First-principles data

formula; space group; method; result
2H-CuScO2; -; GGA-PBE; volume of the unit cell (8 atoms) 104.8 Å³
orthorhombic ordered In0.25Ga0.75As0.25P0.25Sb0.5; I2_12_12_1, #24; r²SCAN; "volume of the unit cell 846.5 Å³; number of atoms in the cell 32"
orthorhombic TaFeGe; Pnma, #62; GGA-PBEsol; "volume of the unit cell 164.9 Å³; number of formula units Z 4"
monoclinic Mg2ZrAg2Ga2; C2/m, #12; r²SCAN; "volume of the unit cell 268.4 Å³; number of formula units Z 2"
cubic Sr3ZnO; Pm-3m, #221; GGA-PBEsol; "volume of the unit cell (5 atoms) 132.6 Å³; volume per atom 26.52 Å³"
CaSe2; C2/m; r²SCAN; "volume of the unit cell 179.0 Å³; number of formula units Z 2; volume per atom 29.83 Å³"
tetragonal Ti4Rh3Ir; P4/mmm, #123; r²SCAN; "volume of the unit cell 118.0 Å³; number of atoms in the cell 8"
LiSrP; P-6m2; r²SCAN; "volume of the unit cell 67.51 Å³; number of formula units Z 1"
rhombohedral Ti2CN; R-3m, #166; GGA-PBE; volume of the unit cell (hexagonal axes, Z = 3) 118.4 Å³
orthorhombic In2AlN3; Cmc2_1, #36; GGA-PBE; "volume of the unit cell 335.7 Å³; number of atoms in the cell 24"
monoclinic Cs3Zr2P5S18; Cc, #9; r²SCAN+rVV10; volume of the unit cell (112 atoms) 3146 Å³
Bi14Mo5O36; C2; HSE; "volume of the unit cell 1686 Å³; number of formula units Z 2"
MgHg3S2TeSe; Pm; r²SCAN; "volume of the unit cell 227.0 Å³; number of formula units Z 1"
monoclinic HfS3; P2_1/m, #11; MACE-MPA-0+D3(BJ) (machine-learned potential); "volume of the unit cell 157.9 Å³; number of formula units Z 2"
orthorhombic La2Co2AlC; Immm, #71; r²SCAN; "volume of the unit cell 230.2 Å³; number of formula units Z 2; volume per atom 19.18 Å³"
TiS2; P42/nmc; MACE-MPA-0+D3(BJ) (machine-learned potential); "volume of the unit cell 145.9 Å³; number of atoms in the cell 6"